Task: estimate the PBEsol result for NbZrGe4 (space group F222, no. 22).
Answer: cell volume (Z = 4) 400.8 Å³ and volume per atom 16.70 Å³

Task: estimate the HSE06 result for MnRb2Br4 (space group I4/mmm, no. 139) (remark: not the ground state).
Answer: unit cell volume (14 atoms) 496.7 Å³ and volume per atom 35.48 Å³

Q: What does SevenNet-l3i5+D3(BJ) (machine-learned potential) give for NbBiTe4 (space group Imma, no. 74)?
A: The volume of the unit cell (Z = 4) is 756.4 Å³.

Task: estimate the r²SCAN result for Zr2Ir9Zn (space group P4/mmm).
Answer: volume of the conventional unit cell (Z = 1) 180.5 Å³

Q: What does r²SCAN give for HgSnSrO2Br2 (space group Cm, no. 8)?
A: The cell volume (Z = 2) is 323.8 Å³.

Q: What does PET-OMat-S (machine-learned potential) give for HgCdS2 (space group R3m, no. 160)?
A: The volume of the conventional unit cell (hexagonal axes) is 318.6 Å³, the number of atoms in the cell is 12 and the volume per atom is 26.55 Å³.

Task: estimate the r²SCAN result for Ti16Nd8Li6O47 (space group Pm, no. 6).
Answer: unit cell volume (77 atoms) 900.9 Å³

Q: What does r²SCAN+D3(BJ)-ATM give for Fr2CuAgTiTe4 (space group C222)?
A: The volume of the conventional unit cell is 627.2 Å³ and the number of atoms in the cell is 18.

Q: What does r²SCAN give for NaLiInF5 (space group C2/c)?
A: The conventional cell volume is 434.9 Å³ and the number of formula units Z is 4.

Q: What does PBEsol give for Ga2PdIrSr (space group P4/nmm, no. 129)?
A: The unit cell volume (10 atoms) is 191.6 Å³ and the volume per atom is 19.16 Å³.

Task: estimate the PW91 result for CuZrHfP (space group P21/m, no. 11).
Answer: volume of the unit cell (Z = 2) 135.8 Å³ and volume per atom 16.98 Å³

Q: What does HSE06 give for Pb3GeSi6 (space group R3m, no. 160)?
A: The cell volume V (hexagonal axes, 30 atoms) is 771.0 Å³ and the volume per atom is 25.70 Å³.